Calculated properties

Q: What does DFT-r2SCAN give for orthorhombic CuIr2La2 (Immm, No. 71)?
A: The phonon energy below which half of the resistivity at 77 K lies is 7.2 meV.

Task: estimate the DFT-r2SCAN result for monoclinic Mn8SiZr3 (Cm, No. 8).
Answer: states at the Fermi level 0.54 per eV per atom

Q: What does DFT-r2SCAN give for monoclinic Ga3In4Sn (Pc, No. 7)?
A: The mean Bader basin volume (In) is 25.1 Å³, the mean Bader basin volume (Ga) is 21.0 Å³ and the mean Bader basin volume (Sn) is 27.6 Å³.

Task: estimate the DFT-r2SCAN result for monoclinic Co2Ga5Hf4 (P2/m, No. 10).
Answer: electrons per atom (filled shells, Hf 5d) 3.1, band centre from the Fermi level (filled shells, Hf 5d) -2.49 eV, electrons per atom (filled shells, Co 3d) 7.8, band centre from the Fermi level (filled shells, Co 3d) -2.20 eV, electrons per atom (filled shells, Ga 4s) 1.1 and band centre from the Fermi level (filled shells, Ga 4s) -6.75 eV